{"compound": "orthorhombic SrLaO2Br", "space_group": "Cmcm", "method": "HSE06", "theoretical band gap [eV]": 4.3}
{"compound": "rhombohedral CuCN", "space_group": "R3m", "method": "G0W0+BSE", "binding energy of the lowest direct exciton [eV]": 1.205, "energy of the lowest bright exciton [eV]": 3.525, "refractive index at 589 nm with excitons": 2.072, "lab value": "CuCN (phase not stated): refractive index 1.8 (at 589 nm, middle principal value)"}